{"compound": "K2 O6 Os1 Tl2", "space_group": "C2/m", "method": "r2SCAN meta-GGA", "nearest neighbours (Os–O) [Å]": 1.84, "nearest neighbours (Tl–O) [Å]": 2.48, "nearest neighbours (K–O) [Å]": 2.64}
{"compound": "EuY2TaO7", "space_group": "Cmcm", "method": "r2SCAN meta-GGA", "sizes of spin moments (with spin-orbit coupling, Eu) [μB]": 5.98, "net spin moment (with spin-orbit coupling) [μB per formula unit]": 5.98}
{"compound": "ordered Hf0.75Ti0.25Zn3", "space_group": "P4/mmm", "method": "r2SCAN meta-GGA", "states at the Fermi level per eV per atom of its element (Hf 5d)": 1.52, "states at the Fermi level per eV per atom of its element (Ti 3d)": 1.66, "states at the Fermi level per eV per atom of its element (Zn 3d)": 0.016}
{"compound": "Bi1 La1 O2 S1", "space_group": "P21/m", "method": "r2SCAN + SOC", "valence spin splitting [meV]": 0.00, "valence spin splitting coefficient α [eV Å]": 0.00, "conduction spin splitting [meV]": 0.00, "conduction spin splitting coefficient α [eV Å]": 0.00}
{"compound": "Sb3 Sc10 Sn3", "space_group": "P-62m", "method": "r2SCAN meta-GGA", "remark": "metallic, and in good metals electrons carry most of the heat", "bulk over shear modulus": 1.54, "longitudinal sound speed [km/s]": 5.29, "transverse sound speed [km/s]": 3.12, "mean sound speed [km/s]": 3.46, "Debye temperature [K]": 362, "minimum lattice thermal conductivity [W/(m K)]": 0.79}
{"compound": "La12 Ni6 Zn1", "space_group": "Im-3", "method": "r2SCAN meta-GGA", "density [g/cm³]": 6.61, "energy above competing phases [meV/atom]": -2, "cohesive energy [eV/atom]": 4.26, "states at Fermi level [per eV per atom]": 0.90}
{"compound": "Al3 Ni1 Ru2", "space_group": "P-3m1", "system": "at a pressure of 7.5 GPa", "method": "PET-OMat-S (machine-learned potential)", "remark": "without LO-TO splitting", "highest zone-center phonon frequency [cm-1]": 372}
{"compound": "C32H30Si2", "space_group": "P-1", "method": "r2SCAN+rVV10 shifted to the HSE06 gap", "refractive index at long wavelengths": 2.12, "electronic permittivity": 4.49, "refractive index at 589 nm": 2.04, "birefringence at long wavelengths": 0.831, "birefringence at 589 nm": 1.062, "onset of direct absorption at 1 per μm [eV]": 1.01}